Simulation summary

When the SrSnO₃/BaTiO₃ interface on La₀.₅Bi₀.₅ScO₃(001) is calculated with a dielectric-dependent hybrid+SOC, the valence band offset ΔE_v (positive if lower in the second layer) is -0.973 eV, the theoretical band gap E_g of the first layer is 4.303 eV and the theoretical band gap E_g of the second layer is 3.119 eV.
When unstrained Ru2Ge3 (high-temperature, P-4c2) is measured, the band gap is 0.34 eV (thermal gap). When Ru₂Ge₃ [R3̄c, #167] ((101̄0) in-plane biaxial strain of +0.5%) is calculated with HSE06, the theoretical bandgap energy is 0.91 eV.